Simulation summary

## ScGaO3 (space group C2/m)
GGA-PBEsol results
unit cell volume: 234.4 Å³
number of formula units Z: 4
volume per atom: 11.72 Å³

## Ti2N2BrF (space group P-1)
r2SCAN+rVV10 results
unit cell volume: 199.8 Å³
number of formula units Z: 2

## cubic AlCu (space group Pm-3m)
r2SCAN+SOC results
unit cell volume: 25.83 Å³
number of formula units Z: 1

## AlGaP2 (space group P-4m2)
SevenNet-l3i5 (machine-learned potential) results
unit cell volume: 166.2 Å³
number of formula units Z: 2

## ScCl3 (space group R-3)
LAK results
unit cell volume (hexagonal axes, 24 atoms): 628.6 Å³

## Mg4ZnAl (space group I422)
GGA-PBEsol results
unit cell volume (Z = 2): 242.4 Å³

## α-Si<sub>3</sub>N<sub>4</sub> (space group P31c)
GFN1-xTB (tight binding) results
unit cell volume (Z = 4): 320.1 Å³
volume per atom: 11.43 Å³

## Fr2MoAuI6 (space group Fm-3m)
GGA-PBEsol results
unit cell volume: 1513 Å³
number of formula units Z: 4